Q: What does r²SCAN+rVV10 give for monoclinic KH7C3O3 [C2/m]?
A: The energy above hull is 167 meV/atom, the cohesive energy is 4.19 eV/atom and the density is 1.81 g/cm³.

Task: estimate the r²SCAN+rVV10 result for triclinic C10H12O4N2 [P-1].
Answer: energy above hull 154 meV/atom, cohesive energy 4.89 eV/atom and density 1.57 g/cm³